Calculated properties

At the r2SCAN+rVV10 level, PbTl₂I₂Cl₂ (I4/mmm, no. 139) shows a unit-cell volume (Z = 2) of 534.4 Å³.
At the r2SCAN+D3(BJ) level, Cd₂MgSe₃ (P3̄m1, no. 164) shows a unit-cell volume (Z = 1) of 130.6 Å³.
At the PET-MAD-S 1.6 (machine-learned potential) level, GaAlInAs₃ (Cm, no. 8) shows a unit-cell volume (Z = 4) of 592.1 Å³.
According to SevenNet-0 (machine-learned potential), InTiZrN (P6̄m2, no. 187) has a unit-cell volume of 128.5 Å³, a number of formula units Z of 2 and a volume per atom of 16.06 Å³.
At the r2SCAN+U+rVV10 level, FeLiBr₃ (Ama2, no. 40) shows a unit-cell volume of 483.4 Å³, a number of atoms in the cell of 20 and a volume per atom of 24.17 Å³.
At the GGA-PBEsol level, rubidium germanium chloride (P2₁/m, no. 11) shows a unit-cell volume (10 atoms) of 297.5 Å³.
At the LAK level, CuAu-ordered InGaP2 (P-4m2) shows a unit-cell volume of 95.36 Å³, a number of atoms in the cell of 4 and a volume per atom of 23.84 Å³.
At the r²SCAN level, La2YScO6 (P21/c) shows a unit-cell volume (20 atoms) of 286.0 Å³ and a volume per atom of 14.30 Å³.